First-principles data

crystal	space group	system	theory	mean isomer shift against Ir metal [mm/s]
Ca2Ir2In3Ga	Cm, no. 8	recoil-free γ-ray resonance absorption by iridium-193	DFT (r2SCAN)	0.41